First-principles data

SnV2O6 [C2/m] | r²SCAN | B$_{0}$: 184 GPa
HfTi5N4 [C2/m] | r²SCAN | B$_{0}$: 216 GPa